Q: What does r2SCAN give for ScNb3(PO4)6 [R3]?
A: The maximum polar-mode LO frequency ωLO is 1299 cm^-1.

Q: What does MACE-MPA-0 (machine-learned potential) give for Zr2Pd3Ag [P4mm]?
A: The formation energy from the elements is -0.63 eV atom⁻¹.

Task: estimate the SCAN+rVV10 result for V4Pd [Fmmm].
Answer: calculated band gap 0.00 eV

Q: What does r2SCAN+rVV10 give for amorphous Sn72Si28 oxide (remark: a learned potential made the glass)?
A: The constant-volume specific heat (harmonic approximation, 500 K) is 0.513 J/(g K) and the constant-volume specific heat (harmonic approximation, 600 K) is 0.535 J/(g K).